First-principles data

We ran r2SCAN+rVV10 on monoclinic C₈H₇KS₂ (No. 14) and found that its hole mass (along c) is 16 m_e and its hole mass (along b) is 18 m_e. When tin-119 Mössbauer spectra of tetragonal Er₂Ni₂Sn (No. 127) is calculated with r2SCAN, the isomer shift against CaSnO3 or SnO2 (Sn) is 1.71 mm/s, the quadrupole splitting (Sn) is -0.86 mm/s, the field gradient Vzz (Sn) is 10.4 ×10²¹ V/m² and the field gradient's asymmetry (Sn) is 0.00. When hexagonal Cs₃W₂Cl₉ (No. 194) is calculated with r2SCAN+U+rVV10, the electron mass (in the ab plane) is 5.9 m_e and the electron mass (along c) is 13 m_e. We ran r2SCAN on tetragonal Ca₂IrPdN (No. 123) and found that its width of hyperbolic range is 0.00 eV and its mean interband ε2 from 800 to 2500 nm is 33.